Simulation summary

r2SCAN+D3(BJ) gives HfSHBr in R3m a unit cell volume (hexagonal axes, 12 atoms) of 210.4 Å³.

MS2 predicts that wurtzite aluminum nitride in P6_3mc has a unit cell volume of 41.43 Å³, a number of formula units Z of 2 and a volume per atom of 10.36 Å³.

MACE-MPA-0 (machine-learned potential) gives NaCu3O2 in P2 a volume of the unit cell (12 atoms) of 176.9 Å³.

PBE+U gives LiCo2OF3 in R3m a unit cell volume (hexagonal axes, 42 atoms) of 475.0 Å³.

DFT (PBEsol) gives Ni2NbPO7 in Cm (remark: not the ground state) a cell volume (22 atoms) of 255.4 Å³.

r2SCAN+D3(BJ) gives Pt6AgSb in Fm-3m a cell volume of 505.9 Å³, a number of atoms in the cell of 32 and a volume per atom of 15.81 Å³.

r2SCAN meta-GGA predicts that Pb2LaSbO6 in R-3 has a unit cell volume (hexagonal axes, 30 atoms) of 469.2 Å³.

r2SCAN meta-GGA gives CuZn2Ga in Cmcm a volume of the unit cell (Z = 4) of 230.4 Å³.

r2SCAN meta-GGA predicts that Heusler Ru2TiSn in Fm-3m has a unit cell volume of 244.5 Å³, a number of formula units Z of 4 and a volume per atom of 15.28 Å³.

r2SCAN meta-GGA gives brookite TiO2 in Pbca a conventional cell volume (Z = 8) of 257.3 Å³ and a volume per atom of 10.72 Å³.

r2SCAN-L gives SrAg3Ga in I4mm a volume of the unit cell (10 atoms) of 230.8 Å³.

r2SCAN meta-GGA gives YSiBO5 in P31 a conventional cell volume of 251.0 Å³, a number of atoms in the cell of 24 and a volume per atom of 10.46 Å³.